Computed values

BaO<sub>8</sub>P<sub>2</sub>Pd (#148)
functional: r²SCAN
shear modulus: 47.6 GPa
Young's modulus: 116 GPa
Poisson ratio: 0.22
density: 4.75 g/cm³
hydrostatic bulk modulus: 64.4 GPa
universal anisotropy index: 1.8

Mg2HgSe3 (Cc)
functional: r2SCAN+rVV10
shear modulus: 15.5 GPa
Young's modulus: 42.2 GPa
Poisson ratio: 0.36
density: 4.99 g/cm³
hydrostatic bulk modulus: 51.1 GPa
universal anisotropy index: 1.3

BaHg<sub>9</sub>Mg<sub>2</sub> (#141)
functional: r²SCAN
shear modulus: 11 GPa
Young's modulus: 31 GPa

FeIn<sub>2</sub>Y<sub>6</sub> (#189)
functional: r²SCAN
shear modulus: 29.1 GPa
Young's modulus: 74.0 GPa
Poisson ratio: 0.27
density: 5.38 g/cm³
hydrostatic bulk modulus: 54.2 GPa
universal anisotropy index: 0.33